Ca2PdPt [No. 225] | GGA-PBEsol | cell volume (16 atoms) 326.4 Å³
NS2O [No. 2] | HSE06+D3(BJ) | unit cell volume 297.0 Å³ | number of atoms in the cell 16
CaNi4P2 [P42/mnm] | r2SCAN+rVV10 | unit-cell volume 176.4 Å³ | number of atoms in the cell 14
Sn4Ge10SiC [No. 1] | r²SCAN | volume of the unit cell 380.3 Å³ | number of atoms in the cell 16 | volume per atom 23.77 Å³
MoPO4 [No. 63] | r²SCAN | unit cell volume 277.7 Å³ | number of atoms in the cell 24 | volume per atom 11.57 Å³
Y4Al2O [I4/mmm] | MACE-MPA-0 (machine-learned potential) | unit-cell volume (Z = 2) 339.0 Å³
LaFeSi2 [No. 12] | GGA-PBEsol | unit cell volume (8 atoms) 141.1 Å³
NiPd3O4 [No. 69] | GGA-PBEsol | conventional cell volume 371.5 Å³ | number of atoms in the cell 32
SrPt2Ga3 [No. 191] | GGA-PBEsol | unit cell volume (6 atoms) 110.6 Å³
PON (phosphoryl nitride) [No. 5] | r²SCAN | volume of the conventional unit cell (30 atoms) 475.5 Å³
SrAl2Po4 [No. 97] | rev-vdW-DF2 | volume of the unit cell (14 atoms) 509.3 Å³ | volume per atom 36.38 Å³
D022 VNi3 | DFT-LDA | cell volume 83.48 Å³ | number of formula units Z 2
TiAl2 [P6222] | HSE | volume of the unit cell (9 atoms) 150.6 Å³
MgMn2F6 [R-3] | HSE | cell volume V (hexagonal axes, 27 atoms) 422.1 Å³
Ga2Al3Sb2P3 [No. 8] | r²SCAN | cell volume V 470.3 Å³ | number of atoms in the cell 20 | volume per atom 23.52 Å³
body-centered cubic elemental sodium | r²SCAN | unit cell volume 75.39 Å³ | number of atoms in the cell 2